Computed values

DFT-r2SCAN predicts that SrZnPH (space group P4/nmm) has an E_above_hull of 48 meV/atom, an E_coh of 3.04 eV atom⁻¹ and a ρ of 4.30 g/cm3.
r2SCAN+U+rVV10 gives CsMgTiI6 (space group C2) an E_above_hull of 61 meV/atom, a ρ of 3.96 g/cm3 and a spin-orbit-corrected formation energy per atom of -1.166 eV atom⁻¹.
As measured, ZrO2 (baddeleyite, P21/c) has a density of 5.826 g/cm³. As measured, ZrO2 (phase not stated) has a cohesive energy of 7.7 eV per atom (heat of atomization, solid oxide). DFT-r2SCAN gives ZrO2 (space group Pnma) an E_above_hull of 27 meV/atom, an E_coh of 7.51 eV atom⁻¹ and a ρ of 5.71 g/cm3.
DFT-r2SCAN predicts that N5Nd2PTh (space group I4/mcm) (remark: 4f levels left out) has an E_above_hull of 11 meV/atom and a ρ of 8.53 g/cm3.